- Cs2TlVO4 (P21/m): PBE+U cell volume V 387.5 Å³, number of atoms in the cell 16, volume per atom 24.22 Å³
- CoF3 (C2221, No. 20): r2SCAN+U cell volume 181.1 Å³, number of atoms in the cell 16
- HfSSe (P3m1, No. 156): SevenNet-0+D3(BJ) (machine-learned potential) volume of the unit cell 67.44 Å³, number of atoms in the cell 3
- B2 YAu: AM05 unit cell volume 44.11 Å³, number of atoms in the cell 2, volume per atom 22.05 Å³
- Tl2LiAgBr2Cl2 (Pmm2, No. 25): GGA-PBEsol unit-cell volume 216.4 Å³, number of formula units Z 1
- WIrCo2 (Cmcm, No. 63): PET-OMat-S (machine-learned potential) cell volume (Z = 4) 203.1 Å³
- BaPd5 (P6/mmm): PET-OMAD-S (machine-learned potential) unit cell volume (Z = 1) 112.7 Å³
- HfZr2PtAu2Al3 (Amm2): r²SCAN volume of the conventional unit cell 325.1 Å³, number of atoms in the cell 18
- Cu4SnPbTe6 (Cm, No. 8): vdW-DF2 cell volume 802.9 Å³, number of atoms in the cell 24, volume per atom 33.45 Å³
- CsKNaH2F (I4mm, No. 107): LDA cell volume (Z = 2) 245.9 Å³, volume per atom 20.49 Å³
- Sr3PbSe3S (Pm-3m, No. 221): r2SCAN+rVV10 unit cell volume (Z = 1) 234.2 Å³
- CuAgO (Cmcm, No. 63): HSEsol cell volume 162.8 Å³, number of atoms in the cell 12
- ZrSSe (P21/m): HSE06+D3 cell volume (6 atoms) 148.6 Å³
- Y2Co17 (P63/mmc): r²SCAN unit cell volume 476.9 Å³, number of atoms in the cell 38
- La4AsS3 (I4/mmm, No. 139): r2SCAN+rVV10 unit cell volume (Z = 2) 420.8 Å³
- NpOs2Si2 (I4/mmm): rMS-RPBEl unit cell volume (Z = 2) 163.4 Å³